Crystal	Space group	Method	RPA energy relative to competing phases [meV per atom]
NiO2	Fd-3m, no. 227	the RPA on the rivals' mixture (on r²SCAN's orbitals)	59